| Crystal | Space group | Theory | Cohesive energy [eV/atom] | States at Fermi level [per eV per atom] | Unenhanced Sommerfeld coefficient [mJ/(mol K²)] | Density [g/cm³] | Formation energy with spin-orbit coupling [eV/atom] |
|---|---|---|---|---|---|---|---|
| UCo2Si2 | I4/mmm | DFT-r2SCAN | 5.47 | 0.55 | 6.50 | 9.26 | -0.631 |